{"compound": "tetragonal PPd₅Zn", "space_group": "P4/mmm", "method": "phonons alone in PBEsol, at 300 K", "electron mean free path at 300 K [nm]": 12.2}